| formula | symmetry | method | result |
|---|---|---|---|
| zinc-blende AlAs | F-43m | vdW-DF-cx | unit cell volume (Z = 4) 183.6 Å³ |
| CuGe2Bi3 | Imm2 | DFT-PBEsol | unit cell volume (12 atoms) 364.8 Å³; volume per atom 30.40 Å³ |
| Li7GdAg2 | C2/m | DFT-r2SCAN | unit cell volume (40 atoms) 795.2 Å³ |
| AgPbCrF6 | P-31c | PBE+U | unit cell volume 296.3 Å³; number of atoms in the cell 18 |
| CaCu | Pm-3m | DFT (LDA) | unit cell volume 40.04 Å³; number of atoms in the cell 2 |
| MoIr2Zn | Cmmm | mBEEF | unit cell volume 110.8 Å³; number of atoms in the cell 8 |
| MgGeSe2 | R-3m | PET-OMat-S (machine-learned potential) | unit cell volume (hexagonal axes, 12 atoms) 265.6 Å³ |
| FeAl3O6 | Pna2_1 | r2SCAN+U | unit cell volume 377.6 Å³; number of formula units Z 4 |
| NbSiC2 | P3m1 | DFT-PBEsol | unit cell volume 97.17 Å³; number of atoms in the cell 8; volume per atom 12.15 Å³ |
| Sr2PbSnO6 | C2/m | DFT-PBE | unit cell volume 291.4 Å³; number of atoms in the cell 20; volume per atom 14.57 Å³ |
| LaRuSn | P4/nmm | DFT-HSE06 | unit cell volume 150.8 Å³; number of formula units Z 2 |
| HfWTi2Si4 | Pmm2 | DFT-r2SCAN | unit cell volume 124.6 Å³; number of atoms in the cell 8; volume per atom 15.57 Å³ |
| CaZnPb | P6_3/mmc | DFT-r2SCAN | unit cell volume (6 atoms) 156.8 Å³ |
| LaY3Mg6 | P21/m | DFT-r2SCAN | unit cell volume 548.0 Å³; number of formula units Z 2 |
| CuInSi2O6 | R3 | DFT-PBEsol | unit cell volume (hexagonal axes) 294.2 Å³; number of atoms in the cell 30 |
| kesterite-type CZGSe | - | DFT-PBEsol | unit cell volume 342.2 Å³; number of atoms in the cell 16; volume per atom 21.39 Å³ |
| Ge2ZrNbO6 | Pmm2 | MACE-MPA-0 (machine-learned potential) | unit cell volume 143.6 Å³; number of atoms in the cell 10 |
| NbPtS2Se2 | Imm2 | MACE-MPA-0 (machine-learned potential) | unit cell volume 521.4 Å³; number of atoms in the cell 24; volume per atom 21.72 Å³ |
| antiperovskite Sc3InN | - | HISS | unit cell volume 87.61 Å³; number of formula units Z 1; volume per atom 17.52 Å³ |
| BaScLiSSe2 | Cmcm | SevenNet-l3i5+D3(BJ) (machine-learned potential) | unit cell volume (24 atoms) 550.5 Å³ |
| delta-Sb2Te | - | r2SCAN+D4 | unit cell volume 288.3 Å³; number of formula units Z 3; volume per atom 32.03 Å³ |
| platinum ditelluride (PtTe2) | P2_1/c | rev-vdW-DF2 | unit cell volume 151.2 Å³; number of atoms in the cell 6; volume per atom 25.20 Å³ |
| Ti4S2Se3Te3 | P3m1 | PBE+D3(BJ) | unit cell volume 268.0 Å³; number of formula units Z 1; volume per atom 22.33 Å³ |
| Ca2HgAs2 | Cmc21 | r2SCAN+rVV10 | unit cell volume 497.6 Å³; number of atoms in the cell 20 |
| Hf3C2Sb | P6_3/mmc | DFT-r2SCAN | unit cell volume 187.2 Å³; number of formula units Z 2 |
| cotunnite-type calcium hydride | Pnma | DFT-PBEsol | unit cell volume 137.1 Å³; number of atoms in the cell 12 |
| Sr3As2 | R-3c | DFT-r2SCAN | unit cell volume (hexagonal axes) 1120 Å³; number of atoms in the cell 30 |
| BaMgCu2 | R-3m | DFT-r2SCAN | unit cell volume (hexagonal axes) 297.8 Å³; number of formula units Z 3; volume per atom 24.82 Å³ |
| Zr6MnGa2 | P-62m | DFT-r2SCAN | unit cell volume 182.2 Å³; number of atoms in the cell 9 |
| Na3MgRu2O6 | P-1 | DFT-r2SCAN | unit cell volume 125.2 Å³; number of formula units Z 1 |
| Sb2ScAlO6 | R3m | r2SCAN+rVV10 | unit cell volume (hexagonal axes, 30 atoms) 385.6 Å³ |
| K2SeS2 | P2_1 | DFT-r2SCAN | unit cell volume 288.8 Å³; number of formula units Z 2; volume per atom 28.88 Å³ |